Computed values

Formula	Space group	Theory	Remark	Net moment [μB per formula unit]
intermetallic MnCoPtNi	Pmmm	TPSS	another spin order may be lower	5.40
ScPtAs	Pnma	DFT (r2SCAN)	-	0.00
iron diindium tetraselenide	I$\bar{4}$2m	MS-B86bl	other calculations of this phase find no net moment	4.00
calcium chromate(VI)	I4$_{1}$/amd	hybrid DFT (HSE06)	-	0.00
scandium aluminum titanium oxide (ScAlTiO$_{5}$)	P2$_{1}$/c	DFT (r2SCAN)	-	0.00
TlAs$_{3}$O$_{8}$	P$\bar{3}$	r²SCANh	-	0.00
Rh3TlPbSe2	R-3m	r²SCAN+rVV10	-	0.00
CsZr$_{2}$Nb$_{14}$V$_{9}$Cr$_{12}$Si$_{6}$Te$_{2}$	P$\bar{6}$m2	DFT (r2SCAN)	-	0.00
In$_{3}$AsTe$_{3}$	Cm	r²SCAN+rVV10	-	0.00
actinium phosphide	Fm$\bar{3}$m	r²SCAN+rVV10	-	0.00
BaOsSbO$_{6}$	P312	DFT (PBEsol)	another spin order may be lower	2.74
FePt	C2/m	OFR2	-	3.28
intermetallic Nb$_{2}$NiAu	P4/mmm	DFT (r2SCAN)	-	0.00
Ni2SnSi	Pmmn	DFT (r2SCAN)	-	0.00
La$_{2}$HfTe$_{4}$S	Pbam	r²SCAN+rVV10	-	0.00
potassium iron nickel chloride (K$_{2}$FeNiCl$_{6}$)	C2	DFT (PBEsol)	another spin order may be lower	6.0
Ca2Co(SO3)3	P-1	r²SCAN+U	the magnetic order is undecided	3.0
barium strontium iron selenide (Ba$_{3}$SrFe$_{2}$Se$_{9}$)	P3m1	TM	not the ground state	0.00
half-Heusler MgPtSb	F$\bar{4}$3m	DFT (r2SCAN)	-	0.00
Ti3Fe3B	Fd-3m	DFT (PBE)	another spin order may be lower	4.02
tetragonal TmAgTe₂	-	DFT (r2SCAN)	4f moments left out	0.00
cesium silver manganese chloride (Cs$_{3}$AgMn$_{2}$Cl$_{9}$)	P$\bar{3}$m1	r²SCAN+U+rVV10	-	9.0
intermetallic WNiRu	P$\bar{6}$m2	DFT (r2SCAN)	-	0.00
intermetallic Fe$_{3}$Co$_{2}$Pd	P2/m	DFT (r2SCAN)	doubtful: it relaxed to a cell whose proportions differ from the given one's by over 8%; another spin order may be lower	13.28
zirconium ruthenium oxide (ZrRu$_{2}$O$_{6}$)	P$\bar{3}$1m	DFT (r2SCAN)	-	0.00
monticellite (calcium magnesium orthosilicate)	-	hybrid DFT (HSE06)	-	0.00
cesium chromium bismuth arsenide (Cs$_{3}$Cr$_{3}$Bi$_{7}$As$_{2}$)	Cm	DFT (r2SCAN)	-	3.04
Ruddlesden-Popper Sr$_{3}$Mn$_{2}$O$_{7}$	-	r²SCAN+rVV10	-	0.00
chromium boride (Cr$_{3}$B$_{4}$)	Immm	r²SCAN0	in its own antiferromagnetic order	0.00
BaSr$_{2}$Ta$_{2}$Si$_{2}$N$_{8}$	Pca2$_{1}$	DFT (r2SCAN)	-	0.00
vacancy-ordered double perovskite thallium hexachlorozirconate	-	DFT (r2SCAN)	-	0.00
Ca$_{6}$SnSbO$_{2}$	Fm$\bar{3}$m	DFT (r2SCAN)	-	0.00